{"formula": "WAl5", "sg": "R32, no. 155", "case": "(10-10)-plane biaxial strain: -2%", "xc": "PET-OMAD-S (machine-learned potential)", "strain energy Es [meV/atom]": 11.51, "half-trace of the in-plane stress tensor (compression negative) [GPa]": -6.033}
{"formula": "4H-SiC", "sg": "P63mc, no. 186", "case": "sulfur replacing carbon neighboring antisite carbon on the silicon sublattice", "xc": "HSE06", "remark": "C_Si–S_C(+2) can rearrange into a lower defect; C_Si–S_C can rearrange into a lower defect", "total magnetisation (charge state +2) [Bohr magnetons]": 0}
{"formula": "HfFe5", "sg": "F-43m, no. 216", "case": "+2.4% [110] uniaxial strain", "xc": "r2SCAN", "lowest optical-branch frequency at the BZ center (negative for an imaginary mode) [cm-1]": 152.1}
{"formula": "BaMgBiF", "sg": "P4/nmm", "case": "electrons", "xc": "HSE06 with spin–orbit coupling", "highest power factor normalised by the relaxation time at 300 K [×10¹⁰ W/(m K² s)]": 5.9, "highest power factor normalised by the relaxation time at 600 K [×10¹⁰ W/(m K² s)]": 21, "highest power factor normalised by the relaxation time at 900 K [×10¹⁰ W/(m K² s)]": 42}